Calculated properties

rhombohedral YAg3S3 [R-3] by r2SCAN meta-GGA -> unit cell volume (hexagonal axes) 902.2 Å³, number of atoms in the cell 42, volume per atom 21.48 Å³
α-selenium dioxide by r2SCANh -> unit cell volume (24 atoms) 360.2 Å³